First-principles data

CoSi₂ in C2/m, no. 12 by GGA-PBEsol → d_avg (Si site to first-shell neighbours) 2.427 Å
Sr₃Ca₃Si₁₀ in C2, no. 5 by r²SCAN → d_avg (Si site to first-shell neighbours) 3.038 Å